DFT results

r2SCAN+U predicts that Ba₂VO(PO₄)₂ [C2/c] has a ratio of bulk to shear moduli (K/G) of 1.84, a P-wave velocity VP of 4.91 km s⁻¹, a S-wave velocity VS of 2.75 km s⁻¹, a mean sound velocity vm of 3.07 km s⁻¹, a Debye temperature (ΘD) of 368 K and a theoretical minimum κL of 0.94 W/(m·K). AMSET without the carriers' screening of phonons (r2SCAN's bands fitted to HSE06's, with spin-orbit coupling) predicts that Cu₃HgZn₂GaSiTe₈ [P-4] (temperature: 600, bands: hse06, carriers: holes, doping: 19) has a p-type carrier mobility at 600 K computed with AMSET of 59 cm²/(V s), a hole mobility μh at 600 K along the second-highest-mobility axis (AMSET) of 57 cm²/(V s), a polar optical phonon (POP) fraction of intrinsic hole scattering at 600 K of 95 %, an inverse hole lifetime due to polar phonons in the impurity-free crystal at 600 K of 56.1 per ps, an AMSET-calculated mobility at 600 K for a hole concentration of 10¹⁹ cm⁻³ of 48 cm²/(V s) and a p-type conductivity at p = 10¹⁹ cm⁻³ and 600 K (AMSET) of 76 S/cm.